Compound	Symmetry	System	Functional	Remark	Result
Ga2Cu2Te3Se	C2	(110) face, top layer Cu, then Te, from the bulk band edges	r2SCAN+rVV10	-	VBM depth below vacuum 4.8 eV
Sm3Pm2CeN6	C2/m	-	r2SCAN	-	formation enthalpy -1.7 eV per atom
AuNbTi2N	P4/mmm	-	r2SCAN	-	CIELAB lightness 80; CIELAB red-green coordinate a* 0.00; CIELAB b* 3; C* (CIELAB color) 3
amorphous Lu0.6La0.4O1.5/4H-SiC stack	-	-	r2SCAN with hybrid band edges	a learned potential made the glass	valence band offset ΔEv (positive if lower in the insulator) 2.102 eV
Al2Ni9Fe	P4/mmm	-	r2SCAN	-	plasma frequency 4.10 eV; Fermi-surface rms average of vF 4.01 ×10⁵ m/s; ρ·λ 14.4 ×10⁻¹⁶ Ω m²; minimum plasma energy ħω_p 3.68 eV; ħω_p (max) 4.29 eV; ρλ product along the best axis 13.3 ×10⁻¹⁶ Ω m²
RhCr3S6	R-3	-	r2SCAN shifted to the HSE06 gap	-	n∞ 3.75; high-frequency relative permittivity 14.1; n at 589 nm 3.61; birefringence in the long-wavelength limit 0.246; birefringence value (Δn) at λ = 589 nm 0.008; direct-transition absorption onset at α = 1 × 10⁴ cm⁻¹ 1.18 eV
Cs3Nd2ScTe6	C2/m	-	r2SCAN+rVV10	-	Sc–Te nearest-neighbor distance 2.99 Å; Nd–Te nearest-neighbor distance 3.17 Å; Cs–Te nearest-neighbor distance 3.74 Å
ordered Al0.8Ga0.2N	Immm	-	SevenNet-0 (machine-learned potential)	-	wavenumber of the lowest-lying optical phonon at the Brillouin zone centre (negative if imaginary) 168.3 cm⁻¹